First-principles data

AgSn4 [P4/nbm] | r2SCAN meta-GGA | minimum silver–tin bond distance d_min 2.92 Å
La3Co4Al4 [I-43m] | r2SCAN meta-GGA | minimum cobalt–aluminum bond distance d_min 2.40 Å | minimum lanthanum–aluminum bond distance d_min 3.10 Å
Ba3Sr3Ca [P63/m] | r2SCAN meta-GGA | minimum barium–calcium bond distance d_min 4.25 Å | shortest Sr–Sr bond length 4.26 Å
CdMnSnCl6 [P-31c] | r2SCAN+U+rVV10 | minimum manganese–chlorine bond distance d_min 2.54 Å | minimum cadmium–chlorine bond distance d_min 2.62 Å | minimum tin–chlorine bond distance d_min 2.84 Å